According to DFT (r2SCAN), cubic Laves phase Pd₂Sr has a cell volume of 487.2 Å³ and a number of formula units Z of 8.
At the r2SCANh level, D0a Ni₃Nb shows a cell volume (Z = 2) of 95.20 Å³.
According to DFT (r2SCAN), Ru₃Cr (space group P6̄m2) has a cell volume (Z = 1) of 52.22 Å³.
According to r2SCAN+rVV10, SnSe₃ (space group P1) has a cell volume (80 atoms) of 2182 Å³.
At the DFT (r2SCAN) level, AlB2-type YB₂ (space group P6/mmm) shows a cell volume of 36.44 Å³ and a number of atoms in the cell of 3.
At the hybrid DFT (HSE06) level, VSe (space group P6₃/mmc) (remark: not the ground state) shows a cell volume (4 atoms) of 77.70 Å³.
At the PET-MAD-S 1.6 (machine-learned potential) level, Nb2SC MAX phase (space group P63/mmc) shows a cell volume of 111.8 Å³ and a number of atoms in the cell of 8.
According to DFT (r2SCAN), AgNa₃O₂ (space group Ibam) has a cell volume of 346.6 Å³ and a number of formula units Z of 4.
According to revPBE, CoP₃ skutterudite has a cell volume of 466.6 Å³ and a number of formula units Z of 8.
At the AM05 level, CuMo₃ (space group Pm3̄n) shows a cell volume (8 atoms) of 114.8 Å³.
According to PET-OMat-S+D3(BJ) (machine-learned potential), Hg₂SeTe (space group P3m1) has a cell volume of 129.5 Å³ and a number of formula units Z of 1.
At the DFT (r2SCAN) level, RhIrTa₆ (space group Pm3̄) shows a cell volume of 136.1 Å³, a number of formula units Z of 1 and a volume per atom of 17.02 Å³.
According to DFT (r2SCAN), GaTi₂O (space group P6₃/mmc) has a cell volume of 101.6 Å³ and a number of formula units Z of 2.
At the PET-OMat-S+D3(BJ) (machine-learned potential) level, tsumoite (BiTe) shows a cell volume of 406.5 Å³, a number of atoms in the cell of 12 and a volume per atom of 33.88 Å³.
At the PET-OMat-S (machine-learned potential) level, In₂Co (space group C2/c) shows a cell volume (24 atoms) of 447.9 Å³.
According to DFT (LDA), Ga₂MoVTa₂ (space group P4̄m2) has a cell volume (6 atoms) of 90.69 Å³ and a volume per atom of 15.12 Å³.
According to DFT (PBEsol), CdCsN₃O₆ (space group R3) has a cell volume (hexagonal axes) of 482.8 Å³ and a number of formula units Z of 3.
At the PET-OMat-S (machine-learned potential) level, Cu₄SrP₂ (space group R3̄m) shows a cell volume (hexagonal axes) of 332.3 Å³ and a number of atoms in the cell of 21.
At the r2SCAN+D4 level, Ag₂Ti (space group P6/mmm) shows a cell volume (3 atoms) of 50.28 Å³.
At the optB88-vdW level, simple cubic As shows a cell volume (1 atom) of 21.64 Å³ and a volume per atom of 21.64 Å³.
According to SCAN+rVV10, ZnCdMgSe₃ (space group Cm) has a cell volume (12 atoms) of 304.9 Å³.
At the r2SCAN+rVV10 level, SnIn₂MgP₄ (space group Pmn2₁) shows a cell volume of 402.4 Å³, a number of atoms in the cell of 16 and a volume per atom of 25.15 Å³.
According to optB88-vdW, Sn₇Si₅ (space group C2) has a cell volume (24 atoms) of 713.9 Å³ and a volume per atom of 29.74 Å³.
At the RPBE level, Fe₂BaP₂ (space group I4/mmm) shows a cell volume (Z = 2) of 184.3 Å³ and a volume per atom of 18.43 Å³.